First-principles data

| compound | space group | method | result |
|---|---|---|---|
| MgLu3N | Pm-3m | r2SCAN meta-GGA | unit-cell volume (Z = 1) 105.5 Å³ |
| Cs2 N2 Te7 Y6 | C2/m, #12 | r2SCAN+rVV10 | volume of the unit cell (34 atoms) 1103 Å³ |
| zinc-blende GaN | F-43m, #216 | GGA-PBEsol | unit cell volume 91.06 Å³; number of formula units Z 4 |
| CsCl-type FeCo | - | GGA-PBEsol | volume of the conventional unit cell 22.20 Å³; number of atoms in the cell 2 |
| Cd1 Hg1 S1 Te1 | P3m1, #156 | Stillinger-Weber (force field) | cell volume V 116.0 Å³; number of formula units Z 1; volume per atom 28.99 Å³ |
| Ta1 Ti1 | R-3m, #166 | PET-OMAD-S (machine-learned potential) | volume of the conventional unit cell (hexagonal axes) 104.2 Å³; number of formula units Z 3; volume per atom 17.36 Å³ |
| Al1 Pt1 Ru1 Ti1 | P4mm, #99 | PET-OMat-S (machine-learned potential) | unit cell volume 58.83 Å³; number of atoms in the cell 4 |
| Ga3 In1 O6 | P-1, #2 | r2SCAN meta-GGA | unit-cell volume 227.4 Å³; number of formula units Z 2 |
| As1 Ge2 Mg4 Ni6 O16 | Cm, #8 | r2SCAN meta-GGA | unit cell volume (58 atoms) 574.8 Å³ |
| C14H8N2O4 | Pc | r2SCAN+rVV10 | conventional cell volume (Z = 2) 555.0 Å³; volume per atom 9.910 Å³ |
| Cu3 In3 Sb2 | Pmm2, #25 | PET-OMat-S (machine-learned potential) | cell volume (8 atoms) 177.4 Å³ |
| C1 O2 | Pnma, #62 | rev-vdW-DF2 | cell volume V (12 atoms) 172.2 Å³ |
| Ga7 La2 Zn1 | P-4m2, #115 | r2SCAN meta-GGA | volume of the conventional unit cell (10 atoms) 201.1 Å³ |
| Ti5Co6Zn | Immm | r2SCAN meta-GGA | volume of the conventional unit cell 311.0 Å³; number of atoms in the cell 24 |
| Cu1 P1 Sr1 | P6₃/mmc, #194 | GGA-PBE | unit cell volume 126.6 Å³; number of formula units Z 2; volume per atom 21.09 Å³ |
| S6 Se4 Sn3 Ta2 | P3m1, #156 | r2SCAN+rVV10 | volume of the conventional unit cell (15 atoms) 342.0 Å³ |